DFT results

Sc6Hf4C8Bi (P2/m)
functional: r2SCAN
incompressibility: 118 GPa

ScCl3·6H2O (P2_1/c)
functional: r2SCAN+rVV10
incompressibility: 19 GPa